Simulation summary

Q: What does r2SCAN meta-GGA give for AlFe3Sc2 [P63/mmc, No. 194] (remark: metallic, and in good metals electrons carry most of the heat)?
A: The bulk over shear modulus is 1.53, the longitudinal sound speed is 6.12 km/s, the transverse sound speed is 3.61 km/s, the mean sound speed is 4.00 km/s, the Debye temperature is 480 K and the minimum lattice thermal conductivity is 1.2 W/(m K).

Q: What does r2SCAN meta-GGA give for Ac2LaRb3O6 [C2/m, No. 12]?
A: The bulk over shear modulus is 1.96, the longitudinal sound speed is 4.18 km/s, the transverse sound speed is 2.30 km/s, the mean sound speed is 2.57 km/s, the Debye temperature is 278 K and the minimum lattice thermal conductivity is 0.65 W/(m K).

Q: What does r2SCAN meta-GGA give for WMoB2 [I41md] (remark: metallic, and in good metals electrons carry most of the heat)?
A: The bulk over shear modulus is 1.57, the longitudinal sound speed is 7.24 km/s, the transverse sound speed is 4.25 km/s, the mean sound speed is 4.71 km/s, the Debye temperature is 645 K and the minimum lattice thermal conductivity is 1.8 W/(m K).

Task: estimate the r2SCAN+rVV10 result for Sr3CaRh [C2221] (remark: metallic, and in good metals electrons carry most of the heat).
Answer: bulk over shear modulus 1.77, longitudinal sound speed 3.07 km/s, transverse sound speed 1.74 km/s, mean sound speed 1.94 km/s, Debye temperature 167 K and minimum lattice thermal conductivity 0.30 W/(m K)

Q: What does r2SCAN+U give for MoAlO4 [Cmmm, No. 65]?
A: The bulk over shear modulus is 1.89, the longitudinal sound speed is 9.00 km/s, the transverse sound speed is 5.01 km/s, the mean sound speed is 5.58 km/s, the Debye temperature is 770 K and the minimum lattice thermal conductivity is 2.3 W/(m K).

Task: estimate the r2SCAN meta-GGA result for Ni3Ir2Pt2 [C2/m] (remark: metallic, and in good metals electrons carry most of the heat).
Answer: bulk over shear modulus 2.40, longitudinal sound speed 4.82 km/s, transverse sound speed 2.49 km/s, mean sound speed 2.79 km/s, Debye temperature 352 K and minimum lattice thermal conductivity 0.98 W/(m K)

Q: What does r2SCAN meta-GGA give for IrCa3SrO6 [C2, No. 5]?
A: The bulk over shear modulus is 2.38, the longitudinal sound speed is 5.67 km/s, the transverse sound speed is 2.94 km/s, the mean sound speed is 3.29 km/s, the Debye temperature is 414 K and the minimum lattice thermal conductivity is 1.1 W/(m K).

Task: estimate the r2SCAN meta-GGA result for Ba2TaO3N [Cmcm].
Answer: bulk over shear modulus 1.97, longitudinal sound speed 5.11 km/s, transverse sound speed 2.81 km/s, mean sound speed 3.13 km/s, Debye temperature 368 K and minimum lattice thermal conductivity 0.93 W/(m K)

Task: estimate the r2SCAN+rVV10 result for MgCd2Te3 [Cc].
Answer: bulk over shear modulus 3.09, longitudinal sound speed 3.39 km/s, transverse sound speed 1.61 km/s, mean sound speed 1.82 km/s, Debye temperature 167 K and minimum lattice thermal conductivity 0.35 W/(m K)

Q: What does r2SCAN meta-GGA give for La8CoAg2 [C2/m] (remark: metallic, and in good metals electrons carry most of the heat)?
A: The bulk over shear modulus is 2.75, the longitudinal sound speed is 2.62 km/s, the transverse sound speed is 1.30 km/s, the mean sound speed is 1.45 km/s, the Debye temperature is 135 K and the minimum lattice thermal conductivity is 0.28 W/(m K).

Q: What does r2SCAN meta-GGA give for Sc5NiRh4 [P4/mmm] (remark: metallic, and in good metals electrons carry most of the heat)?
A: The bulk over shear modulus is 2.63, the longitudinal sound speed is 5.52 km/s, the transverse sound speed is 2.77 km/s, the mean sound speed is 3.11 km/s, the Debye temperature is 365 K and the minimum lattice thermal conductivity is 0.95 W/(m K).

Task: estimate the r2SCAN meta-GGA result for Ca3Ti2O7 [I4/mmm].
Answer: bulk over shear modulus 1.72, longitudinal sound speed 8.85 km/s, transverse sound speed 5.07 km/s, mean sound speed 5.63 km/s, Debye temperature 732 K and minimum lattice thermal conductivity 2.0 W/(m K)

Q: What does r2SCAN meta-GGA give for MgIrO4 [P21/c]?
A: The bulk over shear modulus is 2.12, the longitudinal sound speed is 6.16 km/s, the transverse sound speed is 3.31 km/s, the mean sound speed is 3.70 km/s, the Debye temperature is 498 K and the minimum lattice thermal conductivity is 1.5 W/(m K).

Task: estimate the r2SCAN meta-GGA result for Co2Al [Cmmm] (remark: metallic, and in good metals electrons carry most of the heat).
Answer: bulk over shear modulus 1.67, longitudinal sound speed 6.90 km/s, transverse sound speed 3.98 km/s, mean sound speed 4.42 km/s, Debye temperature 585 K and minimum lattice thermal conductivity 1.6 W/(m K)

Q: What does r2SCAN meta-GGA give for Hf3Mn2Si4 [C2/m] (remark: metallic, and in good metals electrons carry most of the heat)?
A: The bulk over shear modulus is 1.62, the longitudinal sound speed is 5.21 km/s, the transverse sound speed is 3.03 km/s, the mean sound speed is 3.36 km/s, the Debye temperature is 400 K and the minimum lattice thermal conductivity is 1.0 W/(m K).

Q: What does r2SCAN+rVV10 give for Ba4Fe3Se10 [P21/c]?
A: The bulk over shear modulus is 1.82, the longitudinal sound speed is 3.58 km/s, the transverse sound speed is 2.02 km/s, the mean sound speed is 2.24 km/s, the Debye temperature is 223 K and the minimum lattice thermal conductivity is 0.47 W/(m K).